Calculated properties

formula & space group & case & functional & remark & result \\
\hline
CuAl2 (211) (I4/mcm) on YSb (100) (Fm-3m) & - & - & r2SCAN+rVV10 & - & work of separation 1.30 J/m²; shortest distance across 2.57 Å; contact potential 0.149 eV \\
La4AsS3 & I4/mmm & - & DFT (r2SCAN) & - & least plasma energy over polarisations 4.75 eV; ratio of the second-greatest to the greatest of the three principal plasma energies 1; share of sunlight that a flat surface absorbs 49 %; transmittance of daylight through a film 200 nm thick 4 %; plasmonic quality −ε1/ε2 at 555 nm 0.00; reflectance at 555 nm 15 % \\
YSnF7 & P21/c & Sb on Sn's site & r2SCAN with HSE06 band edges & - & emission width at 300 K (hole capture at charge -1) 0.86 eV \\
palladium bismuth antimonide (Pd2BiSb) & Pbcm & - & DFT (r2SCAN) & - & unscreened plasma energy of free electrons 5.64 eV; least unscreened plasma energy over polarisations 5.49 eV; lowest plasmon 14.39 eV; plasmonic quality −ε1/ε2 at 633 nm 1.1; sunlight absorbed by an opaque piece 27 %; daylight through a 10 nm film 29 % \\
La2AsSe & P4/mmm & (110) surface, 12.1 Å film & r2SCAN+SOC & - & work function 2.61 eV \\
chalcopyrite MgSiP2 & I-42d & - & r2SCAN + SOC & - & undoped conductivity over relaxation time (900 K) 0.00024 ×10¹⁸ per Ω m s \\
MgSn(BO3)2 & R-3 & - & DFT (r2SCAN) & - & mean on site force constant (Mg) 146 N/m; mean on site force constant (Sn) 429 N/m; mean on site force constant (B) 630 N/m; mean on site force constant (O) 353 N/m \\
orthorhombic perovskite barium hafnium sulfide & - & hole transport & HSE06 + SOC & - & highest power factor over relaxation time (300 K) 17 ×10¹⁰ W/(m K² s); highest power factor over relaxation time (600 K) 39 ×10¹⁰ W/(m K² s); highest power factor over relaxation time (900 K) 53 ×10¹⁰ W/(m K² s) \\
cobalt platinum oxide (CoPt3O8) & R-3m & - & r2SCAN+rVV10 and HSE06 & - & strongest infrared line 522 cm-1; strongest infrared line's intensity 3776 km/mol; total infrared intensity 7003 km/mol; highest polar longitudinal frequency 670 cm-1 \\
manganese titanium oxide (MnTiO4) & I-4m2 & - & r2SCAN+U & - & electron effective mass 0.33 m_e \\
La-Cu-Au compound La2CuAu3 & Pmm2 & - & DFT (r2SCAN) & - & shear modulus 16.5 GPa; Young's modulus 46.4 GPa; Poisson ratio 0.41; density 11 g/cm³; hydrostatic bulk modulus 76.6 GPa; universal anisotropy index 1.2 \\
ScPt3 (110) (Pm-3m) on Na2O (110) (Fm-3m), fit 4 & - & - & r2SCAN+rVV10 & this method failed a lab check: work of separation & work of separation 1.49 J/m² \\